[r²SCAN+U] FeMgO₂ [P2₁/c, monoclinic]: unit cell volume (Z = 2) = 78.16 Å³
[GGA-PBEsol] tin antimonide [Pmna, orthorhombic]: unit cell volume (Z = 8) = 441.7 Å³
[r2SCAN meta-GGA] Sn2Cd6S7Se [P3m1]: unit cell volume = 444.4 Å³, number of formula units Z = 1
[r2SCAN meta-GGA] SnPbMg₂Rb₄ [Amm2, orthorhombic]: unit cell volume = 700.3 Å³, number of formula units Z = 2
[r2SCAN meta-GGA] W [Pm-3n]: unit cell volume (8 atoms) = 129.1 Å³, volume per atom = 16.14 Å³
[r²SCAN+rVV10] hafnium diantimonide [P4/nmm, tetragonal]: unit cell volume = 143.5 Å³, number of atoms in the cell = 6
[MACE-MPA-0 (machine-learned potential)] Ca2Sn3O8 [C2/m]: unit cell volume = 373.5 Å³, number of atoms in the cell = 26
[DFT-LDA] corundum-type In2O3 [R-3c]: unit cell volume (hexagonal axes) = 369.1 Å³, number of formula units Z = 6, volume per atom = 12.30 Å³
[MEAM (force field)] Cu₄Pt₃ [R3m, rhombohedral]: unit cell volume (hexagonal axes) = 284.4 Å³, number of atoms in the cell = 21
[HSE06 hybrid DFT] NiCa₂SbO₆ [Fm3̄m, cubic]: unit cell volume (40 atoms) = 454.2 Å³
[r2SCAN meta-GGA] MgAl2Si2 [P-3m1]: unit cell volume (5 atoms) = 95.05 Å³
[DFT-LDA] SnGe₃Te₄ [C2/m, monoclinic]: unit cell volume = 427.8 Å³, number of formula units Z = 2
[rev-vdW-DF2] YAsS₄ [P1̄, triclinic]: unit cell volume = 291.7 Å³, number of formula units Z = 2
[PBE+U] Mg6CrNi3O12 [R32]: unit cell volume (hexagonal axes) = 686.4 Å³, number of formula units Z = 3, volume per atom = 10.40 Å³
[r2SCAN meta-GGA] TiPd2Pt9 [P4/mmm]: unit cell volume = 181.4 Å³, number of atoms in the cell = 12
[optB86b-vdW] beryllium imide [P4/nmm, tetragonal]: unit cell volume (Z = 2) = 43.14 Å³
[r²SCAN+rVV10] TlPr4Te3 [I4/mmm]: unit cell volume = 522.2 Å³, number of formula units Z = 2
[GGA-PBE] perovskite RbMnF3 [Pm-3m]: unit cell volume (5 atoms) = 78.90 Å³, volume per atom = 15.78 Å³
[MACE-MPA-0 (machine-learned potential)] RuMnLuGe₂ [I4̄m2, tetragonal]: unit cell volume = 169.1 Å³, number of atoms in the cell = 10
[MACE-MPA-0 (machine-learned potential)] cubic hafnium(IV) oxide [Fm3̄m, cubic]: unit cell volume (12 atoms) = 130.5 Å³, volume per atom = 10.88 Å³
[OFR2] Al₃CuTi₂ [P6̄m2, hexagonal]: unit cell volume = 90.14 Å³, number of atoms in the cell = 6, volume per atom = 15.02 Å³
[r²SCAN+SOC] PbCd₄S₅ [I4/mmm, tetragonal]: unit cell volume (Z = 2) = 430.9 Å³
[PET-OMat-S (machine-learned potential)] InPt₂Pu₂ [P4/mbm, tetragonal] (remark: not the ground state): unit cell volume = 226.0 Å³, number of formula units Z = 2
[DFT-LDA] scheelite-type barium tungsten oxide: unit cell volume = 380.5 Å³, number of atoms in the cell = 24